{"compound": "Au2Ti", "space_group": "I4/mmm, no. 139", "method": "r2SCAN0", "remark": "in its own antiferromagnetic order", "magnetization M [μB/atom]": 0.00}
{"compound": "LuN2Ta2", "space_group": "P-3m1, no. 164", "method": "r2SCAN", "magnetization M [μB/atom]": 0.00}